Computed values

When tetragonal ordered Mg0.5Zn0.5Cu2In in P4/mmm is calculated with r2SCAN, the interband ε2 (3 eV) is 14 and the interband ε2 (5 eV) is 5.0.

We ran r2SCAN on LiBa3Ir2O9 in P63/mmc and found that its energy above hull is 0.0 meV/atom, its cohesive energy is 5.17 eV/atom, its density is 7.58 g/cm³ and its formation energy with spin-orbit coupling is -2.015 eV/atom.